DFT results

When Ag2MgGeSe2Te2 (space group C2) is calculated with r2SCAN meta-GGA, the lowest zone-centre optic mode frequency (negative when imaginary) is 33.86 cm⁻¹.
We ran DFT (PBEsol) on Pt4NiAl2Ge3 (space group Amm2, no. 38) and found that its lowest zone-centre optic mode frequency (negative when imaginary) is -45.63 cm⁻¹.
When 1T-hafnium diselenide (ε_[11-20] = -1%, uniaxial) is calculated with rev-vdW-DF2, the lowest zone-centre optic mode frequency (negative when imaginary) is 93.74 cm⁻¹, the mean phonon thermal conductivity κph at a temperature of 300 K is 7.519 W/(m K), the κ_lat ⊥ c at 300 K is 10.19 W/(m K), the lattice thermal conductivity parallel to c (300 K) is 2.173 W/(m K) and the mean phonon thermal conductivity κph at 300 K, excluding phonon-isotope scattering is 7.595 W/(m K).